| formula | theory | remark | thermal conductivity k at 300 K [W/mK] | electron thermal conductivity at 300 K [W/mK] | vibrational thermal conductivity κ$_{vib}$ (300 K) [W/mK] |
|---|---|---|---|---|---|
| nickel-zirconium-silicon glass (62 at.% Ni, 25 at.% Zr and 13 at.% Si) | r2SCAN | a learned potential made the glass; this method failed its lab check | 4.86 | 4.15 | 0.71 |